First-principles data

We ran r²SCAN+U on MgMn3(P2O7)2 (space group P21/c) and found that its energy above hull is 59 meV/atom and its density is 3.59 g/cm³.
When Mg on Li's site in RbLiMoO4 (space group Cc) (in the growth that favours it most) is calculated with r²SCAN with HSE06 band edges (remark: further charges may be stable), the formation energy with Fermi level at valence band top (charge +1) is -3.28 eV and the formation energy with Fermi level at valence band top (charge 0) is 1.94 eV.
We ran r²SCAN on calcium niobium oxynitride (space group P21/c) and found that its hole mass (along b) is 0.39 m_e, its hole mass (along a) is 0.47 m_e and its hole mass (normal to the ab plane) is 11 m_e.
We ran GGA-PBEsol on the magnesium tantalum sulfide MgTa2S6 (space group C2/m) and found that its mean electron effective mass is 1.23 electron masses.